KC$_{5}$ [No. 47], (001) surface / r2SCAN meta-GGA (remark: on the second side of (001), next to C and K) / barrier to splitting gaseous H2 in r2SCAN: 0.68 eV / transition-state energy for splitting H2 in r2SCAN: 0.68 eV / energy of H2's fragments side by side in r2SCAN: 0.23 eV